First-principles data

Compound; Space group; Functional; Remark; Result
Hf2 Mg2 N5 V1; C2/m; r2SCAN meta-GGA; -; "unit-cell volume 426.0 Å³; number of atoms in the cell 40"
CH7P7O4; Pc; r2SCAN+D3(BJ)-ATM; -; unit-cell volume (38 atoms) 551.1 Å³
manganosite (MnO); -; PBE+D3; D3 may have made this false; unit-cell volume (8 atoms) 88.48 Å³
Ca1 F6 Sn1; P-31c; r2SCAN+rVV10; -; "unit-cell volume (16 atoms) 235.7 Å³; volume per atom 14.73 Å³"
Ag2 As1 O6 P1; C2/m; PET-MAD-S 1.6 (machine-learned potential); -; "unit-cell volume 482.2 Å³; number of formula units Z 4"
Ba1 Bi1 Cu1 Te3; P21/m; PET-OMat-S (machine-learned potential); -; unit-cell volume (Z = 2) 415.3 Å³
Nb6CN2; P312; r2SCAN meta-GGA; -; "unit-cell volume 122.6 Å³; number of formula units Z 1"
As4 Ba3 Mg2; C2/m; r2SCAN meta-GGA; -; unit-cell volume (Z = 2) 534.7 Å³
C12H4Br4O2; P21/c; rVV10; -; unit-cell volume (44 atoms) 628.3 Å³
NaCl-type SrO; -; OFR2; -; "unit-cell volume 135.6 Å³; number of formula units Z 4"
Al2 As1 Ga1 In1 N3; Pm; HSE06 hybrid DFT; -; "unit-cell volume 114.0 Å³; number of formula units Z 1; volume per atom 14.25 Å³"
Ag1 As2 Rb5; R-3m; r2SCAN meta-GGA; -; "unit-cell volume (hexagonal axes) 871.6 Å³; number of formula units Z 3; volume per atom 36.32 Å³"
TiWAl; P-6m2; r2SCAN meta-GGA; -; "unit-cell volume 47.36 Å³; number of formula units Z 1"
chalcopyrite CuInTe2; -; r2SCAN+rVV10; -; unit-cell volume (Z = 4) 476.8 Å³
AlPS4; I-4; r2SCAN meta-GGA; -; "unit-cell volume 272.2 Å³; number of atoms in the cell 12; volume per atom 22.68 Å³"
Ag1 O7 S1 Se1 Ta1; Ama2; HSE06+D3; -; unit-cell volume (44 atoms) 630.2 Å³
body-centered cubic Ag; -; DFT (PBEsol); -; unit-cell volume (2 atoms) 33.49 Å³
Al1 As4 B1 Ga2; R3m; PET-OMAD-S (machine-learned potential); -; "unit-cell volume (hexagonal axes) 489.8 Å³; number of atoms in the cell 24; volume per atom 20.41 Å³"
TaWTiC3; R3; HSE06 hybrid DFT; -; "unit-cell volume (hexagonal axes) 193.8 Å³; number of formula units Z 3"
A15 Mo3Si; Pm-3n; MACE-MPA-0 (machine-learned potential); -; "unit-cell volume 119.5 Å³; number of formula units Z 2"
Pb1 Se2 Sn1; P21/c; r2SCAN+rVV10; -; "unit-cell volume 448.2 Å³; number of atoms in the cell 16"
Ar; R-3m; rev-vdW-DF2; -; unit-cell volume (hexagonal axes, 9 atoms) 329.1 Å³
Pt1 Th1 Zr1; F-43m; r2SCAN meta-GGA; -; "unit-cell volume 321.4 Å³; number of atoms in the cell 12"
Ge1 Ru4 Si1; P4/mmm; rev-vdW-DF2; -; "unit-cell volume 90.99 Å³; number of formula units Z 1; volume per atom 15.17 Å³"
Mg1 Pb1 Pr1; I4/mmm; r2SCAN meta-GGA; -; unit-cell volume (12 atoms) 343.6 Å³
ordered Cd0.5Zn0.5Se; P-4m2; PET-MAD-S 1.6 (machine-learned potential); -; unit-cell volume (4 atoms) 102.5 Å³
Ba2Cu3; R-3m; r2SCAN+rVV10; -; "unit-cell volume (hexagonal axes) 847.8 Å³; number of atoms in the cell 30; volume per atom 28.26 Å³"
Fe2As2TeSe; P-1; HSE06 hybrid DFT; -; "unit-cell volume 199.4 Å³; number of formula units Z 2"
B1 P1; P63/mmc; DFT (PBEsol); -; "unit-cell volume 40.46 Å³; number of atoms in the cell 4"
Br1 Cl1 Pb1; Pnma; rev-vdW-DF2; -; unit-cell volume (Z = 4) 329.5 Å³
Al6 Co4 Ir1 Ni1; P4mm; DFT (PBEsol); -; "unit-cell volume (12 atoms) 140.7 Å³; volume per atom 11.72 Å³"
Ba4P3; Pbam; r2SCAN+rVV10; -; "unit-cell volume 1874 Å³; number of formula units Z 8"